Computed values

| formula | space group | theory | r2SCAN λ_ep at a hole doping of 0.1 h⁺/atom | logarithmic average frequency of the Eliashberg function α²F(ω) from r2SCAN with 0.1 doped holes per atom [meV] | anisotropic T_c at a doping of 0.1 holes per atom (r2SCAN) [K] | superconducting T_c at 0.1 holes/atom (r2SCAN) [K] |
|---|---|---|---|---|---|---|
| Ag2AlBSe4 | I-4, #82 | r2SCAN meta-GGA | 0.38 | 11.4 | 0.4 | 0.3 |